Calculated properties

* Al4Co5Fe in P4/mmm, No. 123: DFT (PBEsol) magnetic moment per formula unit 5.19 μB
* NbSc7Au8S16 in C2/m, No. 12: DFT (r2SCAN) total magnetic moment per formula unit 0.00 μB